Crystal & Theory & Remark & Formation energy per atom (ΔE$_f$) [eV/atom] \\
\hline
amorphous Si65Y21Ta14 oxynitride with 11% N & r2SCAN meta-GGA & a learned potential made the glass & -2.837 \\
melt-quenched amorphous Al$_2$O$_3$/MgO-doped SiO$_2$ (9.3 mol% Al$_2$O$_3$ and 7.7 mol% MgO) & r2SCAN meta-GGA & a learned potential made the glass & -2.920 \\
melt-quenched amorphous La$_2$O$_3$/TiO$_2$-doped SiO$_2$ (11.7 mol% La$_2$O$_3$ and 8.9 mol% TiO$_2$) & r2SCAN meta-GGA & a learned potential made the glass & -3.104 \\
melt-quenched amorphous Al$_2$O$_3$-SrO-SiO$_2$ (26.6 mol% Al$_2$O$_3$ and 20.3 mol% SiO$_2$, balance SrO) & r2SCAN meta-GGA & a learned potential made the glass & -3.186 \\
melt-quenched amorphous Si$_{0.52}$La$_{0.35}$Y$_{0.13}$O$_{1.61}$N$_{0.1}$ & r2SCAN meta-GGA & a learned potential made the glass & -3.232 \\
amorphous Si58Sr31Y11 oxide & r2SCAN meta-GGA & a learned potential made the glass & -3.162 \\
melt-quenched amorphous SiO$_2$-MgO-La$_2$O$_3$ (20.8 mol% MgO and 9.3 mol% La$_2$O$_3$, balance SiO$_2$) & r2SCAN meta-GGA & a learned potential made the glass & -3.072 \\
melt-quenched amorphous Sr$_{0.51}$Si$_{0.39}$Sc$_{0.1}$O$_{0.84}$N$_{0.4}$ & r2SCAN meta-GGA & a learned potential made the glass & -2.537 \\
amorphous Ge32As10Te58 & r2SCAN+D3 & a learned potential made the glass & 0.064 \\
melt-quenched amorphous S$_{52}$Ge$_{25}$Sb$_{23}$ & r2SCAN+D3 & a learned potential made the glass & -0.183 \\
melt-quenched amorphous Se$_{78}$As$_{17}$Si$_5$ & r2SCAN+D3 & a learned potential made the glass & -0.042 \\
melt-quenched amorphous Te$_{64.2}$As$_{27}$Se$_{8.8}$ & r2SCAN+D3 & a learned potential made the glass & 0.100 \\
melt-quenched amorphous Si$_{0.6}$Al$_{0.4}$O$_{1.1}$N$_{0.47}$ & r2SCAN meta-GGA & a learned potential made the glass & -2.345 \\
amorphous Al59Mg22Si19 oxide & r2SCAN meta-GGA & a learned potential made the glass & -3.040 \\
amorphous Ge36Te64 & r2SCAN+D3 & a learned potential made the glass & 0.048 \\